{"compound": "rhombohedral Al5Ga3B2As10", "space_group": "R3m", "method": "DFT-PBEsol", "remark": "doubtful: it includes the strain energy of another functional's geometry", "E_mix (ref. Ga4BAs5 and Al4BAs5, both R3m) [meV per atom]": 2.570}